First-principles data

* WRuGe₂ (space group Fm-3m), neutral antisite tungsten on the ruthenium sublattice (W_Ru), pure-element reservoirs, 32-atom supercell: HSE06 (remark: doubtful: it includes the strain energy of another functional's geometry) formation energy -0.12 eV